DFT results

tetragonal spinel Rh2CuO4 by r²SCAN => magnetic moment 0.14 μB per atom